Simulation summary

Task: estimate the DFT (r2SCAN) result for Co8Ge (I4/mmm).
Answer: interband ε2 (0.5 eV) 107, interband ε2 (0.75 eV) 59, interband ε2 (1 eV) 49, interband ε2 (1.25 eV) 36, interband ε2 (1.5 eV) 29 and interband ε2 (2 eV) 23

Task: estimate the DFT (r2SCAN) result for Ca4Ga3Sn (Pmm2).
Answer: interband ε2 (3 eV) 10 and interband ε2 (5 eV) 6.2

Q: What does DFT (r2SCAN) give for Y2CuAu4Al3 (P-4m2)?
A: The interband ε2 (3 eV) is 9.0 and the interband ε2 (5 eV) is 7.2.

Task: estimate the DFT (r2SCAN) result for Th3AgC (Cmcm).
Answer: interband ε2 (0.5 eV) 77, interband ε2 (0.75 eV) 59, interband ε2 (1 eV) 50, interband ε2 (1.25 eV) 42, interband ε2 (1.5 eV) 35 and interband ε2 (2 eV) 20

Task: estimate the DFT (r2SCAN) result for ScNbSnC (P63mc).
Answer: interband ε2 (0.5 eV) 31, interband ε2 (0.75 eV) 32, interband ε2 (1 eV) 18, interband ε2 (1.25 eV) 17, interband ε2 (1.5 eV) 20 and interband ε2 (2 eV) 21

Task: estimate the r²SCAN+rVV10 result for Sc5SnBi4 (I4/m).
Answer: interband ε2 (0.5 eV) 19, interband ε2 (0.75 eV) 28, interband ε2 (1 eV) 20, interband ε2 (1.25 eV) 17, interband ε2 (1.5 eV) 14 and interband ε2 (2 eV) 15

Task: estimate the DFT (r2SCAN) result for CaAu10Zn2 (Fmmm).
Answer: interband ε2 (3 eV) 6.5 and interband ε2 (5 eV) 5.2

Task: estimate the DFT (r2SCAN) result for NiPtCuZn (F-43m).
Answer: interband ε2 (0.5 eV) 27, interband ε2 (0.75 eV) 42, interband ε2 (1 eV) 37, interband ε2 (1.25 eV) 31, interband ε2 (1.5 eV) 26 and interband ε2 (2 eV) 22

Task: estimate the DFT (r2SCAN) result for Sc3N2 (P-3m1).
Answer: interband ε2 (0.5 eV) 12, interband ε2 (0.75 eV) 16, interband ε2 (1 eV) 16, interband ε2 (1.25 eV) 21, interband ε2 (1.5 eV) 15 and interband ε2 (2 eV) 9.5

Q: What does DFT (r2SCAN) give for ZrTaOs (Imma)?
A: The interband ε2 (3 eV) is 18 and the interband ε2 (5 eV) is 13.

Task: estimate the DFT (r2SCAN) result for SrCuGaSi2 (I-4m2).
Answer: interband ε2 (3 eV) 19 and interband ε2 (5 eV) 8.6

Q: What does DFT (r2SCAN) give for Ba2MgAg (Cmcm)?
A: The interband ε2 (3 eV) is 4.6 and the interband ε2 (5 eV) is 3.3.

Task: estimate the DFT (r2SCAN) result for Au8Sb (I4/mmm).
Answer: interband ε2 (3 eV) 8.4 and interband ε2 (5 eV) 5.3

Q: What does DFT (r2SCAN) give for MgRuGa2 (Cmcm)?
A: The interband ε2 (0.5 eV) is 56, the interband ε2 (0.75 eV) is 46, the interband ε2 (1 eV) is 33, the interband ε2 (1.25 eV) is 24, the interband ε2 (1.5 eV) is 22 and the interband ε2 (2 eV) is 16.

Q: What does DFT (r2SCAN) give for Ti2Zn2GaAl (P-6m2)?
A: The interband ε2 (3 eV) is 14 and the interband ε2 (5 eV) is 21.

Task: estimate the DFT (r2SCAN) result for HfNiSi3 (Cmmm).
Answer: interband ε2 (0.5 eV) 56, interband ε2 (0.75 eV) 36, interband ε2 (1 eV) 41, interband ε2 (1.25 eV) 35, interband ε2 (1.5 eV) 26 and interband ε2 (2 eV) 21

Q: What does DFT (r2SCAN) give for ScTi3Sn2C2 (P3m1)?
A: The interband ε2 (0.5 eV) is 51, the interband ε2 (0.75 eV) is 39, the interband ε2 (1 eV) is 28, the interband ε2 (1.25 eV) is 19, the interband ε2 (1.5 eV) is 19 and the interband ε2 (2 eV) is 19.

Task: estimate the DFT (r2SCAN) result for TiPd5Au2 (I4/mmm).
Answer: interband ε2 (3 eV) 16 and interband ε2 (5 eV) 5.5

Q: What does DFT (r2SCAN) give for La5Cu (P4/mmm)?
A: The interband ε2 (3 eV) is 8.8 and the interband ε2 (5 eV) is 3.9.

Q: What does DFT (r2SCAN) give for Ca2Au4In3 (Cmce)?
A: The interband ε2 (3 eV) is 5.5 and the interband ε2 (5 eV) is 5.3.

Q: What does DFT (r2SCAN) give for YNiGa2Al2 (Cmcm)?
A: The interband ε2 (3 eV) is 19 and the interband ε2 (5 eV) is 7.8.

Task: estimate the DFT (r2SCAN) result for Ag2Zn2Ga3 (C2/m).
Answer: interband ε2 (3 eV) 11 and interband ε2 (5 eV) 2.8

Q: What does DFT (r2SCAN) give for CaPdCuSi2 (I-4m2)?
A: The interband ε2 (0.5 eV) is 48, the interband ε2 (0.75 eV) is 26, the interband ε2 (1 eV) is 21, the interband ε2 (1.25 eV) is 19, the interband ε2 (1.5 eV) is 12 and the interband ε2 (2 eV) is 8.9.

Q: What does DFT (r2SCAN) give for NiRu3P2 (Pmc2_1)?
A: The interband ε2 (3 eV) is 17 and the interband ε2 (5 eV) is 10.

Task: estimate the DFT (r2SCAN) result for SrNi6Si4 (P-6m2).
Answer: interband ε2 (3 eV) 9.9 and interband ε2 (5 eV) 8.8

Q: What does DFT (r2SCAN) give for ScPdSi2 (Cmcm)?
A: The interband ε2 (3 eV) is 15 and the interband ε2 (5 eV) is 8.0.

Q: What does DFT (r2SCAN) give for La2InGa2 (P4/mbm)?
A: The interband ε2 (0.5 eV) is 33, the interband ε2 (0.75 eV) is 39, the interband ε2 (1 eV) is 39, the interband ε2 (1.25 eV) is 36, the interband ε2 (1.5 eV) is 30 and the interband ε2 (2 eV) is 27.

Task: estimate the DFT (r2SCAN) result for Cu3Ag5 (P4mm).
Answer: interband ε2 (0.5 eV) 31, interband ε2 (0.75 eV) 14, interband ε2 (1 eV) 4.6, interband ε2 (1.25 eV) 2.0, interband ε2 (1.5 eV) 1.1 and interband ε2 (2 eV) 2.3

Task: estimate the DFT (r2SCAN) result for Sc5Ni4Pt (P4/mmm).
Answer: interband ε2 (0.5 eV) 13, interband ε2 (0.75 eV) 17, interband ε2 (1 eV) 14, interband ε2 (1.25 eV) 8.0, interband ε2 (1.5 eV) 7.1 and interband ε2 (2 eV) 6.3

Task: estimate the DFT (r2SCAN) result for Sc2Pt9Ge (P4/mmm).
Answer: interband ε2 (3 eV) 23 and interband ε2 (5 eV) 9.3

Task: estimate the DFT (r2SCAN) result for TaNi2Cu (I4/mmm).
Answer: interband ε2 (3 eV) 22 and interband ε2 (5 eV) 11

Q: What does DFT (r2SCAN) give for α-Ce (Fm-3m)?
A: The interband ε2 (0.5 eV) is 138, the interband ε2 (0.75 eV) is 146, the interband ε2 (1 eV) is 79, the interband ε2 (1.25 eV) is 59, the interband ε2 (1.5 eV) is 57 and the interband ε2 (2 eV) is 44.